Task: estimate the DFT (r2SCAN) result for the Mn2AgZn9(001) surface in P4/mmm.
Answer: surface energy γ 1.07 J m⁻²

Q: What does r2SCAN+rVV10 give for C12H10CoKN10 in C2/c?
A: The hole effective mass at 9° from the normal to the bc plane is 3.9 m_0, the valence-band hole effective mass at an angle of 9° to c is 7.3 m_0 and the hole eff. mass (b direction) is 10 m_0.

Q: What does r2SCAN+rVV10 give for SrBi5O9 in P1?
A: The valence band DOS mass is 5.8 m_0, the 300 K effective density of valence-band states N_V is 3.5e+20 cm⁻³ and the energy offset ΔE to the next same-spin valence band is 0.02 eV.

Q: What does r2SCAN+rVV10 give for Tl2Cu2SnTe4 in Ibam?
A: The E_form is -0.19 eV atom⁻¹.

Q: What does DFT (r2SCAN) give for Bi2CuO4 in P4/ncc (at 300 K)?
A: The 100 × F_cubic/F_harmonic at classical thermal displacements is 17, the 4ph percentage of the scattering rate of heat-carrying modes is 7 and the off-diagonal contribution to lattice thermal conductivity in percent is 7.

Task: estimate the DFT-LDA result for K4OBrI in I4mm.
Answer: calculated minimum direct band gap 1.016 eV

Task: estimate the r2SCAN+rVV10 with HSE06 band edges result for an Al-on-Zn substitution in ordered ZnSnAs1.5P0.5 in C2.
Answer: trap level E_t − E_v (+1/0) 0.96 eV and donor ionization energy (+1/0) 0.00 eV

Task: estimate the DFT (r2SCAN) result for AgTiO(PO4) in C2/c.
Answer: Pugh ratio (K/G) 3.33, compressional wave velocity 6.01 km s⁻¹, shear sound velocity 2.78 km s⁻¹, v_m 3.13 km s⁻¹, Debye temperature 411 K and minimal lattice thermal conductivity (k_min) 1.3 W/(m K)